Calculated properties

Tl₂Si₂O₅ (1 0 0) surface (space group Fm3̄m)
functional: r²SCAN
surface formation energy: 0.23 J/m²

NbAu₂Co (space group P4/mmm), cell parameters taken from NbIr₂Co
functional: PBEsol
average DOS within approximately ±0.2 eV of the Fermi level: 1.582 states/eV per atom
mean magnitude of the group velocity on the Fermi surface: 2.050 10⁵ m/s
maximum site-projected spin moment: 0.000 Bohr magnetons

Sr₂TeF₂ (space group I4/mmm), Vac_Sr
functional: r2SCAN with HSE06 band edges
remark: further charges may be stable
number of singly occupied orbitals in the -1 charge state: 1
number of singly occupied orbitals in the -2 charge state: 0.00

Ag₂MgGeS₄ (space group I4̄)
functional: HSE06
ε_∞: 5.26
refractive index (RI): 2.29
birefringence magnitude: 0.050
sub-gap reflectivity R: 0.154
electronic contribution to the polarizability: 25.1 Å³ per formula unit

amorphous Ta52Ba19Ti17W12 oxide
functional: r2SCAN+rVV10
remark: a learned potential made the glass
average Ba Born effective charge Z*: 2.93 e
average O Born effective charge Z*: -2.30 e
average Ta Born effective charge Z*: 5.84 e
average Ti Born effective charge Z*: 4.66 e
average W Born effective charge Z*: 5.56 e

Ca2Co4B4ON (space group Cmmm)
functional: optB88-vdW
calculated band gap: 0.00 eV

Sb₂SSe₂, nanosheet, two monolayers stacked with a 180° twist, selenium above selenium
functional: rev-vdW-DF2
CBM depth below vacuum: 5.09 eV

In₆P₅Sb (space group C222)
functional: PBEsol
modulus of rigidity (Hill average): 29.52 GPa
Hill Young's modulus E_H: 76.35 GPa
isotropic Poisson ratio (VRH): 0.293
H_V (empirical estimate): 4.458 GPa
longitudinal acoustic velocity (polycrystalline average): 4.495 km s⁻¹

MgY₂Au (space group P4/mmm)
functional: PBEsol
min. optical phonon freq. at Γ (imag. as negative): 75.44 1/cm
ab-plane electron-phonon resistivity at 300 K: 50.69 μΩ-cm
e-ph resistivity at 300 K (I ∥ c): 67.96 μΩ-cm
total EPC strength λ: 0.577
electronic mean free path at T = 300 K: 3.060 nm

Ag₂CdSiSe₃S (space group Cm), free holes
functional: HSE06 + SOC
maximum PF/τ at 300 K with a Seebeck coefficient of at least 100 μV/K in magnitude: 9.6 ×10¹⁰ W/(m K² s)

Sr₂Pd₃ZnSb₄ (space group P4̄m2)
functional: r²SCAN
ε_2 at 0.5 eV excluding the intraband (Drude) term: 73
ε_2 at 0.75 eV excluding the intraband (Drude) term: 34
ε_2 at 1 eV excluding the intraband (Drude) term: 22
ε_2 at 1.25 eV excluding the intraband (Drude) term: 17
ε_2 at 1.5 eV excluding the intraband (Drude) term: 10
ε_2 at 2 eV excluding the intraband (Drude) term: 7.2

Pd3PtGa4 (space group R3)
functional: r²SCAN
calculated band gap: 0.00 eV